Within r2SCAN, Ti3Pt2PdIn2Al in Amm2 is found to have a volumetric mass density of 9.789 g/cc, a mean NN distance of 2.639 Å, a lattice parameter along the a axis of 3.179 Å, a b-axis length of 12.85 Å, a cell length c of 7.446 Å and a mean distance between the indium site and the 12 closest atoms of 2.951 Å.

Er incorporated on the Zr sublattice in orthorhombic ZrO2 in Pca21, orthorhombic (optimal growth conditions for forming the defect) was studied in r2SCAN with HSE06 band edges, where its formation energy at the VBM for charge state +1 equals 1.10 eV, its formation energy at the VBM for charge state 0 equals 1.83 eV and its formation energy at the VBM for charge state -1 equals 2.57 eV.

Within r2SCAN+rVV10, monoclinic BiPtBa in C2/m, monoclinic is found to have an electric field gradient Vzz at Ba of -7.07 ×10²¹ V/m², an asymmetry parameter η of the Ba EFG tensor of 0.48, a Ba NQCC (absolute value) of 40.3 MHz, a highest Ba NQR frequency of 20.9 MHz, an electric field gradient Vzz at Bi of -46.1 ×10²¹ V/m² and an asymmetry parameter η of the Bi EFG tensor of 0.76.

monoclinic La2CaTe4 in P2/m, monoclinic (at 300 kelvin) was studied in r2SCAN+rVV10, where its median MFP of heat-carrying phonons equals 26 nm, its median heat-carrier speed equals 1.4 km/s and its median τph (heat carriers) equals 19 ps.